DFT results

crystal	space group	case	theory	remark	density of states within about 0.2 eV of the Fermi level [states/eV per atom]
rhombohedral Sb	-	+2% biaxial strain in the (0001) plane	optB88-vdW	doubtful	0.057
HfRuPtSi₂ (hafnium ruthenium platinum silicide)	I4̄m2, #119	-	revPBE	-	0.379